Computed values

Ga2Se2S [Cc], at 300 K
functional: DFT-r2SCAN
κL along a: 3.8 W m⁻¹ K⁻¹
lattice thermal conductivity κl in the b direction: 3.3 W m⁻¹ K⁻¹
κph ∥ c: 5.3 W m⁻¹ K⁻¹

orthorhombic CrGaPt₂O₈ [Cmmm], at 600 K
functional: DFT-r2SCAN
remark: metallic, and in good metals electrons carry most of the heat; the lattice part leaves out scattering by electrons, so may be too high
κL along a: 12 W m⁻¹ K⁻¹
lattice thermal conductivity κl in the b direction: 9.0 W m⁻¹ K⁻¹
κph ∥ c: 22 W m⁻¹ K⁻¹

La2YScSe6 [P21/c], at 600 K
functional: r²SCAN+rVV10
κL: 0.83 W m⁻¹ K⁻¹
lattice thermal conductivity without isotope scattering: 0.83 W m⁻¹ K⁻¹
lattice thermal conductivity at a grain size of 100 nm: 0.76 W m⁻¹ K⁻¹
lattice heat diffusivity: 0.54 mm²/s
isochoric heat capacity per unit volume: 1.53 MJ/(m³ K)
heat-capacity-weighted mean anharmonic linewidth relative to frequency (%): 4.7

dolomite-type BaTiB₂O₆ [R3̄], at 300 K
functional: DFT-r2SCAN
κL: 2.6 W m⁻¹ K⁻¹
lattice thermal conductivity without isotope scattering: 2.7 W m⁻¹ K⁻¹
lattice thermal conductivity at a grain size of 100 nm: 2.4 W m⁻¹ K⁻¹
lattice heat diffusivity: 1.2 mm²/s
isochoric heat capacity per unit volume: 2.23 MJ/(m³ K)
heat-capacity-weighted mean anharmonic linewidth relative to frequency (%): 5.1

olivine Mg₂SiO₄, at 600 K
functional: DFT-r2SCAN
κL along a: 3.4 W m⁻¹ K⁻¹
lattice thermal conductivity κl in the b direction: 6.0 W m⁻¹ K⁻¹
κph ∥ c: 7.0 W m⁻¹ K⁻¹

trigonal IrGaLaO₆ [P3̄1c], at 300 K
functional: DFT-r2SCAN
κL along a: 3.8 W m⁻¹ K⁻¹
lattice thermal conductivity κl in the b direction: 3.8 W m⁻¹ K⁻¹
κph ∥ c: 3.3 W m⁻¹ K⁻¹

tetragonal Bi₂TmO₄Cl [P4/mmm], at 300 K
functional: DFT-r2SCAN
κL: 6.3 W m⁻¹ K⁻¹
lattice thermal conductivity without isotope scattering: 6.3 W m⁻¹ K⁻¹
lattice thermal conductivity at a grain size of 100 nm: 4.7 W m⁻¹ K⁻¹
lattice heat diffusivity: 2.9 mm²/s
isochoric heat capacity per unit volume: 2.15 MJ/(m³ K)
heat-capacity-weighted mean anharmonic linewidth relative to frequency (%): 2.8

monoclinic Ni₂CaO₄ [P2/c], at 300 K
functional: r²SCAN+U
κL along a: 6.9 W m⁻¹ K⁻¹
lattice thermal conductivity κl in the b direction: 9.7 W m⁻¹ K⁻¹
κph ∥ c: 6.3 W m⁻¹ K⁻¹

CsDyZnSe3 [Cmcm], at 600 K
functional: r²SCAN+rVV10
κL: 0.76 W m⁻¹ K⁻¹
lattice thermal conductivity without isotope scattering: 0.77 W m⁻¹ K⁻¹
lattice thermal conductivity at a grain size of 100 nm: 0.67 W m⁻¹ K⁻¹
lattice heat diffusivity: 0.55 mm²/s
isochoric heat capacity per unit volume: 1.39 MJ/(m³ K)
heat-capacity-weighted mean anharmonic linewidth relative to frequency (%): 4.5

trigonal WSnCaO₆ [P3̄1c], at 300 K
functional: DFT-r2SCAN
κL: 5.0 W m⁻¹ K⁻¹
lattice thermal conductivity without isotope scattering: 5.0 W m⁻¹ K⁻¹
lattice thermal conductivity at a grain size of 100 nm: 3.5 W m⁻¹ K⁻¹
lattice heat diffusivity: 2.1 mm²/s
isochoric heat capacity per unit volume: 2.34 MJ/(m³ K)
heat-capacity-weighted mean anharmonic linewidth relative to frequency (%): 2.1

monoclinic Hf₃O₃N₂ [Cm], at 600 K
functional: DFT-r2SCAN
κL along a: 5.3 W m⁻¹ K⁻¹
lattice thermal conductivity κl in the b direction: 7.4 W m⁻¹ K⁻¹
κph ∥ c: 7.8 W m⁻¹ K⁻¹

monoclinic Y₄C₇ [P2₁/c], at 300 K
functional: DFT-r2SCAN
κL along a: 8.2 W m⁻¹ K⁻¹
lattice thermal conductivity κl in the b direction: 3.0 W m⁻¹ K⁻¹
κph ∥ c: 4.0 W m⁻¹ K⁻¹

chalcopyrite MgSiAs2 [I-42d], at 300 K
functional: DFT-r2SCAN
κL along a: 21 W m⁻¹ K⁻¹
lattice thermal conductivity κl in the b direction: 21 W m⁻¹ K⁻¹
κph ∥ c: 21 W m⁻¹ K⁻¹

FeZr2S4 [Cm], at 300 K
functional: DFT-r2SCAN
κL: 11 W m⁻¹ K⁻¹
lattice thermal conductivity without isotope scattering: 11 W m⁻¹ K⁻¹
lattice thermal conductivity at a grain size of 100 nm: 5.6 W m⁻¹ K⁻¹
lattice heat diffusivity: 6.1 mm²/s
isochoric heat capacity per unit volume: 1.86 MJ/(m³ K)
heat-capacity-weighted mean anharmonic linewidth relative to frequency (%): 0.97

Y4Zr3O12 [P-1], at 300 K
functional: DFT-r2SCAN
κL: 6.4 W m⁻¹ K⁻¹
lattice thermal conductivity without isotope scattering: 6.4 W m⁻¹ K⁻¹
lattice thermal conductivity at a grain size of 100 nm: 4.2 W m⁻¹ K⁻¹
lattice heat diffusivity: 2.6 mm²/s
isochoric heat capacity per unit volume: 2.45 MJ/(m³ K)
heat-capacity-weighted mean anharmonic linewidth relative to frequency (%): 2.1

La2Ti2O7 [C2/m], at 600 K
functional: DFT-r2SCAN
κL: 2.1 W m⁻¹ K⁻¹
lattice thermal conductivity without isotope scattering: 2.1 W m⁻¹ K⁻¹
lattice thermal conductivity at a grain size of 100 nm: 1.9 W m⁻¹ K⁻¹
lattice heat diffusivity: 0.89 mm²/s
isochoric heat capacity per unit volume: 2.33 MJ/(m³ K)
heat-capacity-weighted mean anharmonic linewidth relative to frequency (%): 6.9